When hexagonal rubidium bromide (RbBr) (#194) is calculated with PET-MAD-S 1.6 (machine-learned potential), the unit cell volume (Z = 2) is 166.2 Å³.
We ran HSE06 on cubic Ba2AuBi (#225) and found that its conventional cell volume (Z = 4) is 585.2 Å³ and its volume per atom is 36.58 Å³.
We ran r2SCAN+rVV10 on monoclinic bismuth dioxide (BiO2) (#15) and found that its conventional cell volume (24 atoms) is 335.8 Å³.
When Ti5Ru7Sb3 (R3m) is calculated with r²SCAN, the cell volume V (hexagonal axes, Z = 3) is 711.0 Å³ and the volume per atom is 15.80 Å³.
When monoclinic WRh7 (#12) is calculated with r²SCAN, the cell volume (Z = 2) is 223.0 Å³.
We ran PBE+D3(BJ) on trigonal ordered InSe0.5S0.5 (#156) and found that its unit cell volume is 222.1 Å³ and its number of atoms in the cell is 8.
We ran r²SCAN on orthorhombic Sr3Sn4 (#63) and found that its unit cell volume (28 atoms) is 931.8 Å³.
When Ni2In2Ga (P-3m1) is calculated with r²SCAN, the volume of the unit cell is 80.80 Å³ and the number of atoms in the cell is 5.
We ran PBEsol on rhombohedral ordered Mg0.2Hg0.2Zn0.6Te (#160) and found that its volume of the unit cell (hexagonal axes) is 907.1 Å³ and its number of atoms in the cell is 30.
When tetragonal Nb2Ru (#123) is calculated with PBEsol, the unit cell volume is 96.81 Å³ and the number of atoms in the cell is 6.
When orthorhombic RbKCoH5 (#47) is calculated with r²SCAN, the volume of the unit cell is 120.5 Å³ and the number of formula units Z is 1.
When hexagonal U2Ni3Al (#194) is calculated with SevenNet-0 (machine-learned potential), the conventional cell volume (Z = 2) is 183.8 Å³.